Simulation summary

| Compound | Space group | System | Theory | Remark | Result |
|---|---|---|---|---|---|
| V₂IrGaO₈ | C2/m, No. 12 | (101) surface plane, on: cation | r2SCAN+U | - | E_ads (H₂O, metal/metalloid ion site) -1.92 eV; E_ads (NH₃, metal/metalloid ion site) -2.64 eV; adsorption energy difference (H₂O minus NH₃) at a metal or metalloid cation site 0.71 eV |
| MgZn3O4 | Cm | (11-1) surface | r²SCAN | with the H2O split | E_ads (H₂O, metal/metalloid ion site) -1.53 eV; adsorption energy difference (H₂O minus NH₃) at a metal or metalloid cation site -0.20 eV |